First-principles data

- Hf₃SnC (Pm3̄m): r²SCAN E_f -0.5 eV per atom
- TiNb₄ (Fmmm): r²SCAN E_f 0.0 eV per atom